Simulation summary

CoNi7Si8 [P-1], (100) surface, no spin
functional: GGA-PBEsol
work function Φ: 4.68 eV

(0 0 1)-oriented BaPdSi surface [P2₁3], 13.3 Å thin film
functional: GGA-PBEsol
work function Φ: 3.03 eV

(1 1 1)-oriented Cu₂MnAl Heusler alloy surface, Cu-terminated, with Al beneath
functional: r²SCAN
work function Φ: 4.04 eV

Lu5Ag2Sb [I4/mcm], (102) surface
functional: r2SCAN+rVV10
work function Φ: 3.40 eV

(1 1 0)-oriented ScHfCu surface [I4mm], 6.7 Å thin film
functional: GGA-PBEsol
work function Φ: 3.50 eV

(0 1 0)-oriented Hf₃Ti₂TaN₆ surface [C2/m], 9.3 Å thin film
functional: HSE
work function Φ: 2.89 eV

TaNi2Te3 [P21/m], (20-1) surface, ending in Te over Te, Ni, TaTe and Ni
functional: r2SCAN+rVV10
work function Φ: 4.85 eV

(1 1 0)-oriented La₅Ir₂ surface [C2/c], terminated by a half-occupied layer of La, with a half-occupied layer of La and Ir beneath
functional: r²SCAN
work function Φ: 2.62 eV